{"compound": "a-SiO2–Y2O3 (77.3 mol% SiO2, 22.7 mol% Y2O3)", "method": "r²SCAN+rVV10", "remark": "a learned potential made the glass; this method failed its lab check; its conductivities tend to be low", "Allen-Feldman thermal conductivity (100 K) [W/(m K)]": 0.404, "Allen-Feldman thermal conductivity (150 K) [W/(m K)]": 0.535, "Allen-Feldman thermal conductivity (200 K) [W/(m K)]": 0.623, "Allen-Feldman thermal conductivity (250 K) [W/(m K)]": 0.686, "Allen-Feldman thermal conductivity (400 K) [W/(m K)]": 0.796, "Allen-Feldman thermal conductivity (500 K) [W/(m K)]": 0.835}